Computed values

## Hf3Zr2Co2 (C2/m)
r²SCAN results
spontaneous magnetization: 0.13 T
spin polarization at the Fermi level: -3 %

## MnCo4Zn (C2/m)
r²SCAN results
spontaneous magnetization: 1.76 T
spin polarization at the Fermi level: -49 %

## hexagonal Al₃Pd₂Eu (P6/mmm)
r²SCAN results
spontaneous magnetization: 0.76 T
spin polarization at the Fermi level: 47 %

## monoclinic Ru₅MnNb₄ (C2/m)
r²SCAN results
spontaneous magnetization: 0.21 T
spin polarization at the Fermi level: -15 %

## ZrCo4Cu (F-43m)
r²SCAN results
spontaneous magnetization: 0.86 T
spin polarization at the Fermi level: -58 %

## tetragonal Bi₃EuO₄Cl₃ (I4mm)
r2SCAN+rVV10 results
spontaneous magnetization: 0.38 T
spin polarization at the Fermi level: 86 %

## Sc3CoIn2 (P4/mmm)
r²SCAN results
spontaneous magnetization: 0.045 T
spin polarization at the Fermi level: 18 %

## tetragonal Au₂K₄Rb₂O (I4/mmm)
r²SCAN results
spontaneous magnetization: 0.018 T
spin polarization at the Fermi level: -8 %

## orthorhombic ReK₂F₈ (Pnma)
r²SCAN results
spontaneous magnetization: 0.074 T

## tetragonal Zn₂Co₉Y (P4/mbm)
r²SCAN results
spontaneous magnetization: 1.12 T
spin polarization at the Fermi level: -51 %

## orthorhombic Rh₂Ni₅Co (Pbam)
r²SCAN results
spontaneous magnetization: 1.02 T
spin polarization at the Fermi level: -68 %

## τ-boride Co₂₀Ti₃B₆
r²SCAN results
spontaneous magnetization: 0.96 T
spin polarization at the Fermi level: -24 %
measured: Co20Ti3B6 (phase not stated): saturation moment per atom 0.469 μB (4.2 K, at 1.8 T)

## monoclinic CuPdNi₄ (C2/m)
r²SCAN results
spontaneous magnetization: 0.53 T
spin polarization at the Fermi level: -76 %

## trigonal HfNpBaO₆ (P3̄1c)
r2SCAN+U results
spontaneous magnetization: 0.076 T

## trigonal PtPdAcO₆ (P3̄1c)
r²SCAN results
spontaneous magnetization: 0.086 T
spin polarization at the Fermi level: -78 %

## monoclinic BiSnTi₄ (C2/m)
r²SCAN results
spontaneous magnetization: 0.14 T
spin polarization at the Fermi level: 63 %